Simulation summary

With DFT-r2SCAN, we obtain for cubic Cu3B7O13Br boracite a vibrational entropy S_vib at T = 50 K of 24 J/(mol K), a vibrational entropy S_vib at T = 100 K of 74 J/(mol K), a vibrational entropy S_vib at T = 200 K of 187 J/(mol K), a vibrational entropy S_vib at T = 298 K of 298 J/(mol K), a vibrational entropy S_vib at T = 600 K of 586 J/(mol K) and a vibrational entropy S_vib at T = 1000 K of 854 J/(mol K).

With r2SCAN+U, we obtain for SrMn3(PO4)3 (Imma) a constant-volume heat capacity (Cv, 50 K) of 48 J/(mol K), a constant-volume heat capacity (Cv, 100 K) of 139 J/(mol K), a constant-volume heat capacity (Cv, 200 K) of 255 J/(mol K), a constant-volume heat capacity (Cv, 298 K) of 323 J/(mol K), a constant-volume heat capacity (Cv, 600 K) of 416 J/(mol K) and a constant-volume heat capacity (Cv, 1000 K) of 450 J/(mol K).

Calculations on LaMnSbO6 (P312) with harmonic phonons (r2SCAN, with PBEsol+U's Born charges) yield an upper-to-lower edge frequency ratio of the lowest phonon band gap (r2SCAN, 1 if no gap) of 1.03, a r2SCAN ZPE of 70.3 meV atom⁻¹, a harmonic vibrational entropy at 298 K from r2SCAN of 167.4 J/(mol K) and a harmonic heat capacity CV at 298 K (r2SCAN) of 166.5 J/(mol K).

With PET-OMat, harmonic, on a structure that the potential relaxed and DFT didn't, we obtain for monoclinic InNiO3 (P21/c) an upper-to-lower edge frequency ratio of the lowest phonon band gap (machine-learning potential, 1 if no gap) of 1, a ZPE (MLIP) of 56.8 meV atom⁻¹ and a vibrational entropy at 298 K from a machine-learning potential of 108.0 J/(mol K).

Calculations on tetragonal Ba4RbSb3O (I4/mcm) with r2SCAN+rVV10 yield a vibrational entropy S_vib at T = 50 K of 84.6 J/(mol K), a vibrational entropy S_vib at T = 100 K of 193.5 J/(mol K), a vibrational entropy S_vib at T = 200 K of 331.2 J/(mol K), a vibrational entropy S_vib at T = 298 K of 417.6 J/(mol K), a vibrational entropy S_vib at T = 600 K of 571.5 J/(mol K) and a vibrational entropy S_vib at T = 1000 K of 685.8 J/(mol K).

With DFT-r2SCAN, we obtain for Gd2Ni2Cu (Immm) a formation energy relative to the convex hull of 0.0 meV atom⁻¹, a cohesive energy (E_coh) of 4.54 eV per atom, a Fermi-level density of states of 0.72 per eV per atom, a band value of the electronic specific heat coefficient of 8.50 mJ/(mol K²) and a volumetric mass density of 9.15 g/cm³.

Calculations on orthorhombic PdNiMg2As2 (Ibam) with DFT-r2SCAN yield a formation energy relative to the convex hull of 58 meV atom⁻¹, a cohesive energy (E_coh) of 3.53 eV per atom, a Fermi-level density of states of 0.38 per eV per atom, a band value of the electronic specific heat coefficient of 5.40 mJ/(mol K²) and a volumetric mass density of 6.06 g/cm³.

With r2SCAN+rVV10, we obtain for BaTaSe3 (P63/mmc) a formation energy relative to the convex hull of 0.0 meV atom⁻¹, a cohesive energy (E_coh) of 5.27 eV per atom, a Fermi-level density of states of 0.25 per eV per atom, a band value of the electronic specific heat coefficient of 3.00 mJ/(mol K²), a volumetric mass density of 7.06 g/cm³ and a DFT+SOC formation energy of -1.534 eV per atom.

Calculations on tetragonal Ga2HgMnSr (P4/mmm) with PBEsol+DMFT yield an electronic specific-heat coefficient γ of 31.485 mJ/(mol K²).

Calculations on tetragonal Hg2Ag2AsI3 (P-4m2) (temperature: 600) with self-consistent phonons (a learned potential corrected by r2SCAN, on DFT's structure as the potential relaxed it when warm) yield a SCPH vibrational entropy S_vib at 600 K (r2SCAN-corrected potential) of 572.0 J/(mol K) and an anharmonicity measure σ^A at 600 K without zero-point motion (SCPH, r2SCAN-corrected potential) of 0.56.

With PET-OMat, harmonic, on a structure that the potential relaxed and DFT didn't, we obtain for trigonal NiZn3Te5 (P3) an upper-to-lower edge frequency ratio of the lowest phonon band gap (machine-learning potential, 1 if no gap) of 1.04, a ZPE (MLIP) of 22.0 meV atom⁻¹ and a vibrational entropy at 298 K from a machine-learning potential of 385.2 J/(mol K).

With r2SCAN, harmonic, at constant volume, we obtain for CaTi4Sn3O12 (Pmmn) a harmonic heat capacity CV at 298 K (r2SCAN) of 392 J/(mol K).

With r2SCAN+rVV10, we obtain for tetragonal BiNd2 (I4/mmm) a formation energy relative to the convex hull of 0.0 meV atom⁻¹, a Fermi-level density of states of 0.81 per eV per atom, a band value of the electronic specific heat coefficient of 5.70 mJ/(mol K²), a volumetric mass density of 8.69 g/cm³, a total moment (4f moments not included) of 0.77 μB per formula unit and a DFT+SOC formation energy of -0.842 eV per atom.

With DFT-r2SCAN, we obtain for tetragonal Rh3ScLa2Sb4 (P-4m2) a formation energy relative to the convex hull of 106 meV atom⁻¹, a cohesive energy (E_coh) of 4.83 eV per atom, a Fermi-level density of states of 0.44 per eV per atom, a band value of the electronic specific heat coefficient of 10.5 mJ/(mol K²), a volumetric mass density of 8.06 g/cm³ and a DFT+SOC formation energy of -0.984 eV per atom.

Calculations on Ti2CO (P4/mmm) with PBEsol+DMFT yield an electronic specific-heat coefficient γ of 5.348 mJ/(mol K²).

Calculations on the Fe4Al13 intermetallic with DFT-r2SCAN yield a volumetric change from elements to compound of -6.60 %, a formation enthalpy of -313.3 kJ/mol, a formation energy relative to competing phases of -98.4 kJ/mol, a Young's modulus E of 211.000 GPa, a bulk modulus of elasticity of 136.0 GPa and a modulus of rigidity (G) of 85.0 GPa.

Calculations on TbMn2 (Cmcm) with DFT-r2SCAN yield a formation energy relative to the convex hull of 10 meV atom⁻¹, a Fermi-level density of states of 0.82 per eV per atom, a band value of the electronic specific heat coefficient of 5.79 mJ/(mol K²), a volumetric mass density of 7.57 g/cm³ and a total moment (4f moments not included) of 0.02 μB per formula unit.

Calculations on tetragonal Pt2LaAs2 (P4/nmm) with DFT-r2SCAN yield a formation energy relative to the convex hull of 70 meV atom⁻¹, a cohesive energy (E_coh) of 5.23 eV per atom, a Fermi-level density of states of 0.26 per eV per atom, a band value of the electronic specific heat coefficient of 3.10 mJ/(mol K²), a volumetric mass density of 11.38 g/cm³ and a DFT+SOC formation energy of -1.006 eV per atom.

Calculations on LaRuPdGe2 (I-4m2) with DFT-r2SCAN yield a formation energy relative to the convex hull of 43 meV atom⁻¹, a cohesive energy (E_coh) of 5.19 eV per atom, a Fermi-level density of states of 0.48 per eV per atom, a band value of the electronic specific heat coefficient of 5.60 mJ/(mol K²) and a volumetric mass density of 8.60 g/cm³.

Calculations on rhombohedral UPa3Rb2O12 (R-3m) with DFT-r2SCAN yield a formation energy relative to the convex hull of 126 meV atom⁻¹, a cohesive energy (E_coh) of 6.58 eV per atom, a Fermi-level density of states of 0.52 per eV per atom, a band value of the electronic specific heat coefficient of 22.3 mJ/(mol K²), a volumetric mass density of 5.92 g/cm³ and a DFT+SOC formation energy of -3.286 eV per atom.

Calculations on orthorhombic Ga7Cu5Ba (Imm2) with DFT-r2SCAN yield a formation energy relative to the convex hull of 116 meV atom⁻¹, a cohesive energy (E_coh) of 3.34 eV per atom, a Fermi-level density of states of 0.27 per eV per atom, a band value of the electronic specific heat coefficient of 8.3 mJ/(mol K²) and a volumetric mass density of 7.56 g/cm³.

With PBEsol+DMFT, we obtain for monoclinic TiCsSe2 (C2/c) (under biaxial strain of -3% in the (100) plane) an electronic specific-heat coefficient γ of 20.708 mJ/(mol K²).

Calculations on NaMg(SO4)F·2H2O (P21/m) with DFT-r2SCAN yield a vibrational entropy S_vib at T = 50 K of 15 J/(mol K), a vibrational entropy S_vib at T = 100 K of 56 J/(mol K), a vibrational entropy S_vib at T = 200 K of 141 J/(mol K), a vibrational entropy S_vib at T = 298 K of 214 J/(mol K), a vibrational entropy S_vib at T = 600 K of 381 J/(mol K) and a vibrational entropy S_vib at T = 1000 K of 526 J/(mol K).

Calculations on trigonal VWSSe3 (P3m1) with PBEsol+DMFT yield an electronic specific-heat coefficient γ of 14.562 mJ/(mol K²).

Calculations on Co3PdNi (Cmcm) with PBEsol+DMFT yield an electronic specific-heat coefficient γ of 81.85 mJ/(mol K²).

With DFT-r2SCAN, we obtain for orthorhombic Sc4SiCSb (Cmcm) a formation energy relative to the convex hull of 27 meV atom⁻¹, a cohesive energy (E_coh) of 5.29 eV per atom, a Fermi-level density of states of 0.69 per eV per atom, a band value of the electronic specific heat coefficient of 11.34 mJ/(mol K²), a volumetric mass density of 4.08 g/cm³ and a DFT+SOC formation energy of -0.873 eV per atom.

With DFT-r2SCAN, we obtain for tetragonal PtPd4MgAs (P4/mmm) a formation energy relative to the convex hull of 0.0 meV atom⁻¹, a cohesive energy (E_coh) of 4.35 eV per atom, a Fermi-level density of states of 0.26 per eV per atom, a band value of the electronic specific heat coefficient of 4.34 mJ/(mol K²), a volumetric mass density of 10.85 g/cm³ and a DFT+SOC formation energy of -0.525 eV per atom.

Calculations on monoclinic CrTl3Sb2Te6 (C2/m) with r2SCAN+rVV10 yield a formation energy relative to the convex hull of 14 meV atom⁻¹, a cohesive energy (E_coh) of 2.91 eV per atom, a Fermi-level density of states of 0.03 per eV per atom, a band value of the electronic specific heat coefficient of 0.8 mJ/(mol K²), a volumetric mass density of 7.33 g/cm³ and a DFT+SOC formation energy of -0.259 eV per atom.

Calculations on monoclinic CdAg2GeTe3Se (Cm) with r2SCAN+rVV10, harmonic yield an upper-to-lower edge frequency ratio of the lowest phonon band gap (r2SCAN, 1 if no gap) of 1.04, a r2SCAN ZPE of 20.8 meV atom⁻¹ and a harmonic vibrational entropy at 298 K from r2SCAN of 371.2 J/(mol K).

Calculations on monoclinic U2Li3NaSe6 (C2/m) with DFT-r2SCAN yield a formation energy relative to the convex hull of 42 meV atom⁻¹, a cohesive energy (E_coh) of 4.16 eV per atom, a Fermi-level density of states of 0.34 per eV per atom, a band value of the electronic specific heat coefficient of 9.6 mJ/(mol K²), a volumetric mass density of 5.80 g/cm³ and a DFT+SOC formation energy of -1.500 eV per atom.

With DFT-r2SCAN, we obtain for La8Mg2Al (C2/m) a formation energy relative to the convex hull of 47 meV atom⁻¹, a cohesive energy (E_coh) of 3.60 eV per atom, a Fermi-level density of states of 1.03 per eV per atom, a band value of the electronic specific heat coefficient of 26.7 mJ/(mol K²) and a volumetric mass density of 5.32 g/cm³.

With DFT-r2SCAN, we obtain for Ba5Ca2Ta3O15 (I4/m) a formation energy relative to the convex hull of 40 meV atom⁻¹, a cohesive energy (E_coh) of 6.46 eV per atom, a Fermi-level density of states of 0.28 per eV per atom, a band value of the electronic specific heat coefficient of 16.5 mJ/(mol K²), a volumetric mass density of 6.86 g/cm³ and a DFT+SOC formation energy of -3.223 eV per atom.